Calculations on the potassium yttrium beryllium fluoride KYBeF6 in P2_1/m with DFT-r2SCAN yield a density-of-states mass of conduction electrons of 0.81 m_0, an electron effective density of states (Nc) at 300 K of 1.8e+19 cm⁻³, a splitting between the lowest and second-lowest conduction bands of 0.38 eV, a hole effective mass of 9.0 m_0, a hole DOS effective mass of 7.4 m_0 and an effective valence band density of states (300 K) of 5e+20 cm⁻³.
Calculations on intermetallic Y2Ni2Al in Immm with DFT-r2SCAN yield a 4d orbital population per Y atom (occupied states) of 2.1, an occupied Y 4d band center relative to the Fermi level of -2.18 eV, a 3d orbital population per Ni atom (occupied states) of 8.9, an occupied Ni 3d band center relative to the Fermi level of -1.99 eV, a 3p orbital population per Al atom (occupied states) of 2.5 and an occupied Al 3p band center relative to the Fermi level of -2.46 eV.
Calculations on the zirconium germanide ZrGe in Cmcm (-1.5% (001) biaxial strain) with HSE12 yield a lowest ω_opt(Γ) (< 0 if imaginary) of 109.4 cm-1.
With DFT-r2SCAN, we obtain for the zinc manganese selenide ZnMnSe2 in P3m1 a ratio of bulk modulus to shear modulus of 2.78, a longitudinal speed of sound of 4.20 km/s, a transverse sound velocity of 2.07 km/s, a vm of 2.32 km/s, a T_Debye of 240 K and an amorphous limit of the lattice thermal conductivity of 0.56 W m⁻¹ K⁻¹.